{"compound": "amorphous Al46La24B16Si14 oxide", "method": "r2SCAN+rVV10", "remark": "a learned potential made the glass", "ε_∞": 3.01, "static dielectric constant ε_0": 11.5}
{"compound": "amorphous tantalum silicon oxide (Ta0.88Si0.12O2.44)", "method": "r2SCAN+rVV10", "remark": "a learned potential made the glass", "ε_∞": 3.98, "static dielectric constant ε_0": 16.9}
{"compound": "a-SiON (38.9 at.% Si, 27.5 at.% O and 33.6 at.% N)", "method": "r2SCAN+rVV10", "remark": "a learned potential made the glass", "ε_∞": 3.30, "static dielectric constant ε_0": 6.90}
{"compound": "amorphous lanthanum titanium zirconium hafnium oxide (Ti/(La+Ti+Zr+Hf) = 0.23, Zr/(La+Ti+Zr+Hf) = 0.16, Hf/(La+Ti+Zr+Hf) = 0.12)", "method": "r2SCAN+rVV10", "remark": "a learned potential made the glass", "ε_∞": 4.49, "static dielectric constant ε_0": 22.4}
{"compound": "amorphous Hf82Sc18 oxynitride with 24% N", "method": "r2SCAN+rVV10", "remark": "a learned potential made the glass", "ε_∞": 5.16, "static dielectric constant ε_0": 23.6}
{"compound": "amorphous tantalum titanium silicon lanthanum oxide (Ti/(Ta+Ti+Si+La) = 0.3, Si/(Ta+Ti+Si+La) = 0.21, La/(Ta+Ti+Si+La) = 0.05)", "method": "r2SCAN+rVV10", "remark": "a learned potential made the glass", "ε_∞": 4.09, "static dielectric constant ε_0": 17.6}
{"compound": "a-Te-As-Se-Ge (28 at.% As, 22 at.% Se and 21 at.% Ge, balance Te)", "method": "r2SCAN+rVV10", "remark": "a learned potential made the glass", "ε_∞": 11.7, "static dielectric constant ε_0": 17.4}
{"compound": "amorphous aluminum zirconium hafnium oxide (Zr/(Al+Zr+Hf) = 0.31, Hf/(Al+Zr+Hf) = 0.08)", "method": "r2SCAN+rVV10", "remark": "a learned potential made the glass", "ε_∞": 3.61, "static dielectric constant ε_0": 14.0}
{"compound": "amorphous zirconium lead barium oxide (Pb/(Zr+Pb+Ba) = 0.37, Ba/(Zr+Pb+Ba) = 0.05)", "method": "r2SCAN+rVV10", "remark": "a learned potential made the glass", "ε_∞": 4.57, "static dielectric constant ε_0": 22.2}
{"compound": "a-SiAlZrBON (16.8 at.% Si, 9.2 at.% Al, 9.2 at.% Zr, 4.8 at.% B, 33.6 at.% O and 26.4 at.% N)", "method": "r2SCAN+rVV10", "remark": "a learned potential made the glass", "ε_∞": 3.85, "static dielectric constant ε_0": 10.9}
{"compound": "a-Te-Se-Ge-Sb (24 at.% Se, 22 at.% Ge and 22 at.% Sb, balance Te)", "method": "r2SCAN+rVV10", "remark": "a learned potential made the glass", "ε_∞": 14.7, "static dielectric constant ε_0": 31.8}
{"compound": "a-SiMgBON (25.7 at.% Si, 8.6 at.% Mg, 3 at.% B, 59.7 at.% O and 3.1 at.% N)", "method": "r2SCAN+rVV10", "remark": "a learned potential made the glass", "ε_∞": 2.37, "static dielectric constant ε_0": 5.47}
{"compound": "amorphous La67Mg23Hf10 oxide", "method": "r2SCAN+rVV10", "remark": "a learned potential made the glass", "ε_∞": 4.14, "static dielectric constant ε_0": 25.1}
{"compound": "a-Se-Ge-Te (35 at.% Ge and 17 at.% Te, balance Se)", "method": "r2SCAN+rVV10", "remark": "a learned potential made the glass", "ε_∞": 8.86, "static dielectric constant ε_0": 14.7}
{"compound": "amorphous aluminum magnesium silicon oxide (Mg/(Al+Mg+Si) = 0.33, Si/(Al+Mg+Si) = 0.07)", "method": "r2SCAN+rVV10", "remark": "a learned potential made the glass", "ε_∞": 2.77, "static dielectric constant ε_0": 8.85}
{"compound": "amorphous lanthanum aluminum hafnium oxide (Al/(La+Al+Hf) = 0.21, Hf/(La+Al+Hf) = 0.19)", "method": "r2SCAN+rVV10", "remark": "a learned potential made the glass", "ε_∞": 4.01, "static dielectric constant ε_0": 21.7}
{"compound": "a-IGZO (Zn:Ga:In = 38:35:27)", "method": "r2SCAN+rVV10", "remark": "a learned potential made the glass", "ε_∞": 4.01, "static dielectric constant ε_0": 12.6}
{"compound": "amorphous aluminum strontium titanium oxide (Sr/(Al+Sr+Ti) = 0.32, Ti/(Al+Sr+Ti) = 0.18)", "method": "r2SCAN+rVV10", "remark": "a learned potential made the glass", "ε_∞": 3.08, "static dielectric constant ε_0": 11.8}
{"compound": "amorphous tin zirconium zinc oxide (Zr/(Sn+Zr+Zn) = 0.3, Zn/(Sn+Zr+Zn) = 0.06)", "method": "r2SCAN+rVV10", "remark": "a learned potential made the glass", "ε_∞": 4.32, "static dielectric constant ε_0": 15.5}
{"compound": "amorphous silicon lanthanum titanium aluminum oxide (La/(Si+La+Ti+Al) = 0.21, Ti/(Si+La+Ti+Al) = 0.19, Al/(Si+La+Ti+Al) = 0.1)", "method": "r2SCAN+rVV10", "remark": "a learned potential made the glass", "ε_∞": 3.12, "static dielectric constant ε_0": 11.3}
{"compound": "amorphous silicon aluminum oxide (Si0.83Al0.17O1.915)", "method": "r2SCAN+rVV10", "remark": "a learned potential made the glass", "ε_∞": 2.21, "static dielectric constant ε_0": 4.23}
{"compound": "amorphous tantalum silicon titanium oxide (Si/(Ta+Si+Ti) = 0.26, Ti/(Ta+Si+Ti) = 0.23)", "method": "r2SCAN+rVV10", "remark": "a learned potential made the glass", "ε_∞": 3.88, "static dielectric constant ε_0": 14.8}
{"compound": "amorphous titanium lead niobium oxide (Pb/(Ti+Pb+Nb) = 0.2, Nb/(Ti+Pb+Nb) = 0.09)", "method": "r2SCAN+rVV10", "remark": "a learned potential made the glass", "ε_∞": 5.39, "static dielectric constant ε_0": 34.2}
{"compound": "amorphous hafnium niobium oxide (Hf0.94Nb0.06O2.03)", "method": "r2SCAN+rVV10", "remark": "a learned potential made the glass", "ε_∞": 4.55, "static dielectric constant ε_0": 20.3}
{"compound": "a-SrBAlSiON (14.2 at.% Sr, 12.8 at.% B, 10.5 at.% Al, 8.2 at.% Si, 31.5 at.% O and 22.8 at.% N)", "method": "r2SCAN+rVV10", "remark": "a learned potential made the glass", "ε_∞": 3.22, "static dielectric constant ε_0": 9.36}
{"compound": "amorphous tin gallium tungsten oxide (Ga/(Sn+Ga+W) = 0.31, W/(Sn+Ga+W) = 0.09)", "method": "r2SCAN+rVV10", "remark": "a learned potential made the glass", "ε_∞": 4.17, "static dielectric constant ε_0": 14.8}
{"compound": "amorphous La61Y39 oxide", "method": "r2SCAN+rVV10", "remark": "a learned potential made the glass", "ε_∞": 4.13, "static dielectric constant ε_0": 24.5}
{"compound": "amorphous boron aluminum barium oxide (Al/(B+Al+Ba) = 0.39, Ba/(B+Al+Ba) = 0.19)", "method": "r2SCAN+rVV10", "remark": "a learned potential made the glass", "ε_∞": 2.55, "static dielectric constant ε_0": 7.77}
{"compound": "amorphous tin aluminum gallium oxide (Al/(Sn+Al+Ga) = 0.25, Ga/(Sn+Al+Ga) = 0.16)", "method": "r2SCAN+rVV10", "remark": "a learned potential made the glass", "ε_∞": 3.93, "static dielectric constant ε_0": 13.7}
{"compound": "amorphous hafnium scandium lanthanum oxide (Sc/(Hf+Sc+La) = 0.25, La/(Hf+Sc+La) = 0.21)", "method": "r2SCAN+rVV10", "remark": "a learned potential made the glass", "ε_∞": 4.34, "static dielectric constant ε_0": 21.4}
{"compound": "a-HfSiON (21.7 at.% Hf, 15.1 at.% Si, 42.3 at.% O and 20.9 at.% N)", "method": "r2SCAN+rVV10", "remark": "a learned potential made the glass", "ε_∞": 4.25, "static dielectric constant ε_0": 14.6}
{"compound": "a-Se-As-Ge (23 at.% As and 11 at.% Ge, balance Se)", "method": "r2SCAN+rVV10", "remark": "a learned potential made the glass", "ε_∞": 7.39, "static dielectric constant ε_0": 11.4}